Computed values

AgMg2InSe4 (I-42m) by r2SCAN with spin–orbit coupling => ratio of a-axis electrical conductivity to relaxation time at 900 K without doping 0.00027 ×10¹⁸ per Ω m s, undoped conductivity σ along lattice vector c divided by scattering time τ at 900 K 0.00024 ×10¹⁸ per Ω m s
KGeO(PO4) (Pna21), vanadium incorporated on the Ge sublattice, at (0.13, 0.5, 0.56) on Wyckoff site 4a, growth optimized to form this defect by r2SCAN with HSE06 band edges (remark: further charges may be stable) => formation energy in the +1 charge state with the Fermi level at the valence band maximum -2.27 eV, formation energy in the -1 charge state with the Fermi level at the valence band maximum 3.94 eV, formation energy in the -3 charge state with the Fermi level at the valence band maximum 15.91 eV
RbGaCl3 (P21/c) by r2SCAN+rVV10 => theoretical band gap E_g 4.56 eV
tantalum diarsenide (20-1) (C2/m)/lead sesquioxide (10-1) (P21/c) interface by r2SCAN+rVV10 (remark: this method failed a lab check: work of separation) => work of interfacial separation 2.05 J m⁻²
Ba4InTaO8 (Cmmm), T = 600 K by r²SCAN => 50% quantile of the κ_L-weighted phonon frequency distribution 51 cm⁻¹, 90% quantile of the κ_L-weighted phonon frequency distribution 316 cm⁻¹
FeCo7(11-20) (P-6m2), 4.9-Å-thick slab by r²SCAN => electron work function 4.46 eV
MnP-type NiSi (Pnma), -2% uniaxial strain along [100] by r²SCAN => d_max from Ni to its first coordination shell 2.697 angstrom, ⟨ε_⊥⟩ 0.679 %
La3CoSb (Pm-3m) by HISS => cell volume per atom 29.2 A^3/atom